First-principles data

Within r2SCAN + SOC, Ga2AlTe3 in C2/m is found to have an intrinsic thermopower at 900 K of -111 μV/K. aluminum antimonide (110) (F-43m) grown on lead(II) oxide (100) (Pbcm) was studied in r2SCAN+rVV10 with HSE06 band edges, where its valence band offset of AlSb with respect to PbO equals 0.62 eV and its conduction band offset of AlSb with respect to PbO equals -0.73 eV. Within r²SCAN, CaLaPd6 in P-6m2 is found to have a lightness (L*) of 74, an a* coordinate in CIELAB color space of -1, a color parameter b* of 2 and a C* value in CIELAB color space of 2. A cobalt substitutional on zirconium in Ca2ZrO4 in Pbam was studied in r2SCAN with HSE06 band edges (remark: further charges may be stable), where its 300 K emission peak width (FWHM) for capture of a VBM hole by the -2 charge state equals 0.63 eV. TiTa2NbB4 in Pmm2 was studied in r²SCAN, where its real part of the relative permittivity at 633 nm equals 1.5 and its optical dielectric constant (imaginary part, 633 nm) equals 20. A titanium substitutional on hafnium complexed with a hafnium vacancy in m-hafnium dioxide was studied in HSE06 (remark: Ti_Hf–v_Hf(-4) may not be converged; some electrons of Ti_Hf–v_Hf(-5) may be the host's own; Ti_Hf–v_Hf(-5) may not be converged; Ti_Hf–v_Hf can rearrange into a lower defect), where its (4-/5-) transition level above the valence band equals 4.98 eV and its (4-/5-) transition level below the conduction band equals 0.71 eV. Within r2SCAN+U+rVV10, Cs2TlTiCl6 in P-1 is found to have a Cs-site Vzz of 1.76 ×10²¹ V/m², a quadrupole asymmetry parameter for cesium of 0.24, a Cs quadrupolar coupling constant CQ (absolute value) of 0.146 MHz, a frequency of the uppermost Cs NQR line of 0.031 MHz, a Tl-site Vzz of 2.91 ×10²¹ V/m² and a quadrupole asymmetry parameter for thallium of 0.48. ordered ScBr2I0.5Cl0.5 in Cm was studied in rVV10, where its electron effective mass m* equals 1.29 m₀. Within r²SCAN, B2 osmium monosilicide is found to have a K0 of 319 GPa. Within DD-r2SCANH with spin-orbit coupling, Ba2ThO4 in Pbam is found to have a calculated bandgap of 5.32 eV. Within r2SCAN+D3(BJ), tantalum(IV) selenide in R-3m (lattice fixed to that of TaS2) is found to have an electronic density of states near the Fermi level (within about 0.2 eV) of 0.440 states/eV per atom, a polycrystalline shear modulus in the Voigt-Reuss-Hill approximation of 49.51 GPa, a Young's modulus E in the Hill approximation of 126.0 GPa, an elastic stiffness constant C11 of 197.9 GPa, an elastic stiffness constant C12 of 51.46 GPa and an elastic stiffness constant C13 of 47.59 GPa. Within r2SCAN + SOC, CB electrons in Ba2VN3 in Cmce is found to have a thermopower S with 1e+18 carriers/cm³ at 300 K of -503 μV/K, a thermopower S with 1e+19 carriers/cm³ at 300 K of -308 μV/K, a thermopower S with 1e+20 carriers/cm³ at 300 K of -136 μV/K and a thermopower S with 1e+21 carriers/cm³ at 300 K of -42 μV/K. Within r²SCAN, Y4N3F in Cmmm is found to have an abs. cross section per particle volume (small sphere in water, 400–700 nm) of 36 μm²/μm³ and an abs. cross section per particle volume (small sphere in water, 700–1350 nm) of 12 μm²/μm³. CB electrons in TlScMo2O8 in P-3m1 was studied in HSE06 + SOC, where its thermopower S with 1e+18 carriers/cm³ at 900 K equals -758 μV/K, its thermopower S with 1e+19 carriers/cm³ at 900 K equals -559 μV/K, its thermopower S with 1e+20 carriers/cm³ at 900 K equals -361 μV/K and its thermopower S with 1e+21 carriers/cm³ at 900 K equals -168 μV/K. Within r²SCAN, CuMg2GaS4 in I-42m is found to have an averaged Cu self-IFC of 49 N/m, an averaged Mg self-IFC of 119 N/m, an averaged Ga self-IFC of 179 N/m and an averaged S self-IFC of 147 N/m. Nb2W3Mo2 in C2/m was studied in r²SCAN, where its C46 equals -2.4 GPa. Mo2Ru2CoIrSi6 in Fmm2 ([010]–[001] shear strain: +1.2%) was studied in r²SCAN (remark: without LO-TO splitting), where its ω_max(Γ) equals 382 cm^-1. Rb2TmBiS4 in P2/m was studied in r2SCAN+rVV10, where its sulfur 3p occupation number per atom equals 4.9 and its normalized first moment of the occupied S 3p projected density of states about the VBM equals -1.81 eV. Within r²SCAN, SrMgSbF in P4/nmm is found to have an E(VB) − E(VB−1) of 0.00 eV. Within r2SCAN+rVV10, Cs16Cd8OTe15 in Pmn21 is found to have a net magnetization of 0.00 μB per atom. Within PBEsol, AlInB2PAs3 in Cm (remark: doubtful: the cell and its end members may not have kept one structure) is found to have an excess enthalpy over a mechanical mixture of Cm In2B2PAs3 and Cm Al2B2PAs3 of -5.607 meV per atom. CsAgO (110) (I4/m)/titanium disulfide (0001) (P-3m1) was studied in r2SCAN+rVV10, where its interfacial work of separation equals 0.508 J m-2, its closest atomic contact across the interface equals 3.48 Å and its interfacial dipole equals -3.18 eV. Cu<sub>43</sub>Ni<sub>16</sub>Zr<sub>11</sub>B<sub>30</sub> metallic glass (at.%) was studied in r²SCAN (remark: a learned potential made the glass; this method failed its lab check), where its total thermal conductivity (T = 600 K) equals 9.47 W/m·K. Within PET-OMat-S (machine-learned potential), Ti3SnO8 in P-43m is found to have a volume of 10.1 Å³/atom.